Crystal, Symmetry, Method, Result
Pt8Co2ZnHg, I4/mmm, DFT (r2SCAN), conventional cell volume (24 atoms) 355.7 Å³
TlO3Cl, R3m, DFT (r2SCAN), "conventional cell volume (hexagonal axes, Z = 3) 256.6 Å³; volume per atom 17.11 Å³"
La5Cu3O11, P4/mmm, DFT (PBE), conventional cell volume 263.7 Å³; number of atoms in the cell 19
YSc2CdN, P4/mmm, DFT (r2SCAN), conventional cell volume 96.50 Å³; number of formula units Z 1; volume per atom 19.30 Å³
CdZnW2O8, P2, PET-OMAD-S (machine-learned potential), cell volume 141.0 Å³; number of formula units Z 1
ordered Ba0.5Ca0.5N2, C2, DFT (r2SCAN), unit cell volume (12 atoms) 187.9 Å³
InGa7Sb8, R3m, PET-OMat-S+D3(BJ) (machine-learned potential), conventional cell volume (hexagonal axes) 1419 Å³; number of formula units Z 3; volume per atom 29.57 Å³
Ti2VRu, P4/mmm, DFT (r2SCAN), cell volume V 60.72 Å³; number of formula units Z 1
CuMo3Te4, P-1, r2SCAN+rVV10, cell volume V (Z = 2) 369.1 Å³
HfMo3O6, R-3, DFT (r2SCAN), volume of the unit cell (hexagonal axes) 796.2 Å³; number of formula units Z 6
MoRe, Pm-3m, PET-OMAD-S (machine-learned potential), volume of the conventional unit cell 29.99 Å³; number of atoms in the cell 2
NaLi4ReO6, C2/m, DFT (r2SCAN), conventional cell volume (24 atoms) 223.2 Å³
Pb2Sn2SeSTe2, P2/m, GAM, unit cell volume (8 atoms) 267.9 Å³
Lu2Ga2AlN5, I4mm, MACE-MPA-0 (machine-learned potential), volume of the conventional unit cell 225.3 Å³; number of formula units Z 2; volume per atom 11.26 Å³
CoScZrO5, Pbca, r2SCAN+U, conventional cell volume 677.1 Å³; number of formula units Z 8
Ag8CuNi, Cmmm, DFT (r2SCAN), cell volume 319.4 Å³; number of atoms in the cell 20; volume per atom 15.97 Å³
FeZn7Ge4O16, P-1, PBE+U, conventional cell volume (Z = 1) 335.7 Å³; volume per atom 11.99 Å³
Sr2RhH5, I4mm, DFT (r2SCAN), cell volume V 220.3 Å³; number of atoms in the cell 16; volume per atom 13.77 Å³
CsPaS3, Pm-3m, r2SCAN+rVV10, cell volume V 146.1 Å³; number of formula units Z 1
Ti4Co5Ag, P4/mmm, SevenNet-l3i5 (machine-learned potential), unit-cell volume (Z = 1) 132.9 Å³
KTl3O2F4, Pmc2_1, DFT (PBE), unit cell volume 358.4 Å³; number of atoms in the cell 20
Ba2TiSiP4, Fddd, DFT (r2SCAN), cell volume (64 atoms) 1687 Å³
CoNi2Si6, P-3m1, DFT (PBE), unit-cell volume 118.0 Å³; number of formula units Z 1; volume per atom 13.11 Å³
Ba2CuAl, R3m, r2SCAN+rVV10, "unit-cell volume (hexagonal axes, 12 atoms) 461.0 Å³; volume per atom 38.42 Å³"